Calculations on GeCu$_{2}$O$_{4}$ in C2/c with LDA yield a computed gap between filled and empty levels of 0.000 eV.
Calculations on the $\mathrm{Zn_{V}}$ defect in MgVO$_{3}$ in Cmcm (12.5% Zn) with DD-r2SCANH yield a computed gap between filled and empty levels of 2.451 eV, a net spin moment of the cell of 5 μB and a largest spin moment on one atom of 0.810 μB.
Calculations on the $\mathrm{Sn_{P}}$ defect (site 4 of 4) in InAl$_{2}$BP$_{4}$ in Pm (1 in 16) with r²SCAN yield a computed gap between filled and empty levels of 0.000 eV.
Calculations on S substituting for Br (next to 6 K) in CsK2Br3 in P-3m1 (1 in 12) with HISS yield a computed gap between filled and empty levels of 2.795 eV, a net spin moment of the cell of 1 μB and a largest spin moment on one atom of 0.874 μB.